At the r2SCAN+rVV10 level, Sb1 Sn2 Te1 (space group I41/amd) shows a plasma frequency of 5.76 eV, a rms Fermi velocity of 10.2 ×10⁵ m/s, a resistivity times mean free path of 16.1 ×10⁻¹⁶ Ω m², a lowest plasma frequency of 4.66 eV, a highest plasma frequency of 6.24 eV and a resistivity times mean free path along best axis of 14.1 ×10⁻¹⁶ Ω m².